Calculated properties

When YNiSb2 [P4/nmm] is calculated with r2SCAN, the absorption of a small sphere in water (400 to 700 nm) is 18 μm²/μm³ and the absorption of a small sphere in water (700 to 1350 nm) is 6.1 μm²/μm³. We ran r2SCAN on Ca2Ir2ZnGe3 [Cm] and found that its absorption of a small sphere in water (400 to 700 nm) is 21 μm²/μm³ and its absorption of a small sphere in water (700 to 1350 nm) is 5.7 μm²/μm³.